Calculated properties

- SrInGa2 (space group Pnma): DFT-r2SCAN imaginary dielectric function ε_2 (interband only) at 0.5 eV 26, imaginary dielectric function ε_2 (interband only) at 0.75 eV 31, imaginary dielectric function ε_2 (interband only) at 1 eV 26, imaginary dielectric function ε_2 (interband only) at 1.25 eV 25, imaginary dielectric function ε_2 (interband only) at 1.5 eV 27, imaginary dielectric function ε_2 (interband only) at 2 eV 28
- BaCuZn3 (space group Cmcm): DFT-r2SCAN imaginary dielectric function ε_2 (interband only) at 0.5 eV 92, imaginary dielectric function ε_2 (interband only) at 0.75 eV 58, imaginary dielectric function ε_2 (interband only) at 1 eV 50, imaginary dielectric function ε_2 (interband only) at 1.25 eV 33, imaginary dielectric function ε_2 (interband only) at 1.5 eV 24, imaginary dielectric function ε_2 (interband only) at 2 eV 17
- BaCu2Au9 (space group I41/amd): DFT-r2SCAN imaginary dielectric function ε_2 (interband only) at 3 eV 7.9, imaginary dielectric function ε_2 (interband only) at 5 eV 4.5
- Zr4FePt (space group I422): DFT-r2SCAN imaginary dielectric function ε_2 (interband only) at 0.5 eV 121, imaginary dielectric function ε_2 (interband only) at 0.75 eV 73, imaginary dielectric function ε_2 (interband only) at 1 eV 56, imaginary dielectric function ε_2 (interband only) at 1.25 eV 43, imaginary dielectric function ε_2 (interband only) at 1.5 eV 30, imaginary dielectric function ε_2 (interband only) at 2 eV 22
- PtAgSn2 (space group P-3m1): DFT-r2SCAN imaginary dielectric function ε_2 (interband only) at 0.5 eV 41, imaginary dielectric function ε_2 (interband only) at 0.75 eV 51, imaginary dielectric function ε_2 (interband only) at 1 eV 42, imaginary dielectric function ε_2 (interband only) at 1.25 eV 30, imaginary dielectric function ε_2 (interband only) at 1.5 eV 30, imaginary dielectric function ε_2 (interband only) at 2 eV 19
- Pd2Cu2Au5 (space group P-1): DFT-r2SCAN imaginary dielectric function ε_2 (interband only) at 0.5 eV 59, imaginary dielectric function ε_2 (interband only) at 0.75 eV 26, imaginary dielectric function ε_2 (interband only) at 1 eV 13, imaginary dielectric function ε_2 (interband only) at 1.25 eV 15, imaginary dielectric function ε_2 (interband only) at 1.5 eV 15, imaginary dielectric function ε_2 (interband only) at 2 eV 13
- Sc5Ru6Si (space group Immm): DFT-r2SCAN imaginary dielectric function ε_2 (interband only) at 3 eV 15, imaginary dielectric function ε_2 (interband only) at 5 eV 16
- V4GeC2P (space group P-6m2): DFT-r2SCAN imaginary dielectric function ε_2 (interband only) at 3 eV 12, imaginary dielectric function ε_2 (interband only) at 5 eV 14
- CrCuAu6 (space group P4/mmm): DFT-r2SCAN imaginary dielectric function ε_2 (interband only) at 3 eV 9.3, imaginary dielectric function ε_2 (interband only) at 5 eV 5.5
- TiTaNbPd (space group F-43m): DFT-r2SCAN imaginary dielectric function ε_2 (interband only) at 0.5 eV 91, imaginary dielectric function ε_2 (interband only) at 0.75 eV 91, imaginary dielectric function ε_2 (interband only) at 1 eV 81, imaginary dielectric function ε_2 (interband only) at 1.25 eV 59, imaginary dielectric function ε_2 (interband only) at 1.5 eV 47, imaginary dielectric function ε_2 (interband only) at 2 eV 40
- Sc6SbP2Se3 (space group C2/m): DFT-r2SCAN imaginary dielectric function ε_2 (interband only) at 0.5 eV 41, imaginary dielectric function ε_2 (interband only) at 0.75 eV 20, imaginary dielectric function ε_2 (interband only) at 1 eV 11, imaginary dielectric function ε_2 (interband only) at 1.25 eV 5.9, imaginary dielectric function ε_2 (interband only) at 1.5 eV 6.8, imaginary dielectric function ε_2 (interband only) at 2 eV 6.9
- La2Pd3AgSn4 (space group P-4m2): DFT-r2SCAN imaginary dielectric function ε_2 (interband only) at 3 eV 9.7, imaginary dielectric function ε_2 (interband only) at 5 eV 7.7
- TaVFe4 (space group F-43m): DFT-r2SCAN imaginary dielectric function ε_2 (interband only) at 0.5 eV 79, imaginary dielectric function ε_2 (interband only) at 0.75 eV 52, imaginary dielectric function ε_2 (interband only) at 1 eV 39, imaginary dielectric function ε_2 (interband only) at 1.25 eV 38, imaginary dielectric function ε_2 (interband only) at 1.5 eV 42, imaginary dielectric function ε_2 (interband only) at 2 eV 29
- SrPd5Sn2 (space group Immm): DFT-r2SCAN imaginary dielectric function ε_2 (interband only) at 0.5 eV 81, imaginary dielectric function ε_2 (interband only) at 0.75 eV 41, imaginary dielectric function ε_2 (interband only) at 1 eV 31, imaginary dielectric function ε_2 (interband only) at 1.25 eV 25, imaginary dielectric function ε_2 (interband only) at 1.5 eV 23, imaginary dielectric function ε_2 (interband only) at 2 eV 17
- Mg2RuGa3 (space group P63/mmc): DFT-r2SCAN imaginary dielectric function ε_2 (interband only) at 3 eV 19, imaginary dielectric function ε_2 (interband only) at 5 eV 12
- Ra2AmWO6 (space group Fm-3m): r2SCAN+U imaginary dielectric function ε_2 (interband only) at 3 eV 0.01, imaginary dielectric function ε_2 (interband only) at 5 eV 3.3
- ScMg2Pd3 (space group Cmmm): DFT-r2SCAN imaginary dielectric function ε_2 (interband only) at 0.5 eV 74, imaginary dielectric function ε_2 (interband only) at 0.75 eV 44, imaginary dielectric function ε_2 (interband only) at 1 eV 28, imaginary dielectric function ε_2 (interband only) at 1.25 eV 19, imaginary dielectric function ε_2 (interband only) at 1.5 eV 13, imaginary dielectric function ε_2 (interband only) at 2 eV 8.7
- Sr4PdPt3 (space group Pmm2): DFT-r2SCAN imaginary dielectric function ε_2 (interband only) at 3 eV 11, imaginary dielectric function ε_2 (interband only) at 5 eV 5.3
- ScMn2B2 (space group I4/mmm): DFT-r2SCAN imaginary dielectric function ε_2 (interband only) at 0.5 eV 48, imaginary dielectric function ε_2 (interband only) at 0.75 eV 28, imaginary dielectric function ε_2 (interband only) at 1 eV 21, imaginary dielectric function ε_2 (interband only) at 1.25 eV 19, imaginary dielectric function ε_2 (interband only) at 1.5 eV 17, imaginary dielectric function ε_2 (interband only) at 2 eV 29
- hexagonal Pd2As: DFT-r2SCAN imaginary dielectric function ε_2 (interband only) at 3 eV 11, imaginary dielectric function ε_2 (interband only) at 5 eV 6.6
- LiY2Os (space group Fm-3m): DFT-r2SCAN imaginary dielectric function ε_2 (interband only) at 0.5 eV 14, imaginary dielectric function ε_2 (interband only) at 0.75 eV 23, imaginary dielectric function ε_2 (interband only) at 1 eV 35, imaginary dielectric function ε_2 (interband only) at 1.25 eV 21, imaginary dielectric function ε_2 (interband only) at 1.5 eV 12, imaginary dielectric function ε_2 (interband only) at 2 eV 17
- Ba3Bi4 (space group Cmcm): r2SCAN+rVV10 imaginary dielectric function ε_2 (interband only) at 0.5 eV 31, imaginary dielectric function ε_2 (interband only) at 0.75 eV 11, imaginary dielectric function ε_2 (interband only) at 1 eV 12, imaginary dielectric function ε_2 (interband only) at 1.25 eV 19, imaginary dielectric function ε_2 (interband only) at 1.5 eV 24, imaginary dielectric function ε_2 (interband only) at 2 eV 17
- LiMgPd2Al2 (space group P-3m1): DFT-r2SCAN imaginary dielectric function ε_2 (interband only) at 3 eV 12, imaginary dielectric function ε_2 (interband only) at 5 eV 5.9
- CaCrGe3 (space group P63/mmc): DFT-r2SCAN imaginary dielectric function ε_2 (interband only) at 0.5 eV 9.2, imaginary dielectric function ε_2 (interband only) at 0.75 eV 9.1, imaginary dielectric function ε_2 (interband only) at 1 eV 7.9, imaginary dielectric function ε_2 (interband only) at 1.25 eV 16, imaginary dielectric function ε_2 (interband only) at 1.5 eV 27, imaginary dielectric function ε_2 (interband only) at 2 eV 28